Calculations on Ga2InPAs2 (#119) with r²SCANh yield a volume of the unit cell (12 atoms) of 282.1 Å³. Calculations on BiSbO2Br2 (#74) with PBE+D3(BJ) yield a unit-cell volume (Z = 4) of 490.0 Å³. With DFT (PBE), we obtain for GaBaLiF6 (#162) a unit-cell volume (Z = 2) of 282.7 Å³ and a volume per atom of 15.71 Å³. With EAM (force field), we obtain for Co2NiAl (P-6m2) (remark: doubtful: it relaxed to a cell whose proportions differ from the given one's by over 8%) a unit cell volume (Z = 1) of 48.64 Å³. With r2SCAN meta-GGA, we obtain for W3Mo5Al (#44) a conventional cell volume (Z = 2) of 281.7 Å³. Calculations on V2SiO4 (#62) with r²SCAN+U yield a unit cell volume of 309.7 Å³ and a number of atoms in the cell of 28. Calculations on silver bismuth tungstate (AgBiW2O8) (#2) with PET-MAD-S 1.6+D3(BJ) (machine-learned potential) yield a unit cell volume of 159.6 Å³ and a number of formula units Z of 1. With DFT (PBEsol), we obtain for tetragonal potassium niobate a volume of the conventional unit cell of 64.00 Å³ and a number of atoms in the cell of 5.